First-principles data

* Ba₂P₂S₆ (No. 14): r2SCAN+rVV10 single-crystal elastic constant C11 54.8 GPa, single-crystal elastic constant C12 18.5 GPa, single-crystal elastic constant C13 26.0 GPa, single-crystal elastic constant C22 28.7 GPa, single-crystal elastic constant C23 25.0 GPa, single-crystal elastic constant C33 56.2 GPa